First-principles data

formula  symmetry  theory  unit cell volume [Å³]  number of formula units Z  volume per atom [Å³]
hexagonal Pd3Ag  P6_3/mmc  GGA-PBEsol  120.4  2  15.05